First-principles data

HSE06, harmonic, at constant volume predicts that BiMg<sub>2</sub>O<sub>4</sub> (C2/m, no. 12) has a C<sub>V</sub> (298 K, harmonic, HSE06) of 138.6 J/(mol K).